Computed values

At the r2SCAN+D3(BJ) level, triclinic CH2As4 [P1] shows a unit cell volume of 133.2 Å³ and a number of atoms in the cell of 7.

According to vdW-DF-cx, trigonal VSbCl [P3m1] (remark: not the ground state) has a unit cell volume (3 atoms) of 62.97 Å³.

According to r²SCAN, rhombohedral La3InCu4O8 [R-3m] has a unit cell volume (hexagonal axes) of 816.8 Å³ and a number of atoms in the cell of 48.

According to r²SCAN, rhombohedral NaLuSeS [R3m] has a unit cell volume (hexagonal axes) of 276.5 Å³ and a number of formula units Z of 3.